Simulation summary

Formula & Space group & Method & Remark & Result \\
\hline
monoclinic cobalt(II) tetrafluoroborate (Co(BF4)2) & C2/c & r2SCAN+U+rVV10 & - & vibrational entropy (50 K) 26 J/(mol K); vibrational entropy (100 K) 72 J/(mol K); vibrational entropy (200 K) 154 J/(mol K); vibrational entropy (298 K) 221 J/(mol K); vibrational entropy (600 K) 373 J/(mol K); vibrational entropy (1000 K) 500 J/(mol K) \\
Hf$_{0.45}$Zr$_{0.23}$Si$_{0.18}$Al$_{0.14}$O$_{1.333}$N$_{0.398}$ glass & - & r2SCAN+rVV10 & a learned potential made the glass & vibrational entropy at 300 K 2.14 k_B per atom; zero-point energy 77.8 meV/atom \\
cubic Ta-Fe-Ru compound TaFeRu$_2$ & Fm-3m & DFT-r2SCAN & - & energy above hull 0.0 meV/atom; cohesive energy 6.62 eV/atom; states at Fermi level 0.24 per eV per atom; unenhanced Sommerfeld coefficient 2.28 mJ/(mol K²); density 12.54 g/cm³; formation energy with spin-orbit coupling -0.316 eV/atom \\
KPr(SO4)2 & P-1 & DFT-r2SCAN & - & vibrational entropy (50 K) 20 J/(mol K); vibrational entropy (100 K) 71 J/(mol K); vibrational entropy (200 K) 161 J/(mol K); vibrational entropy (298 K) 233 J/(mol K); vibrational entropy (600 K) 394 J/(mol K); vibrational entropy (1000 K) 533 J/(mol K) \\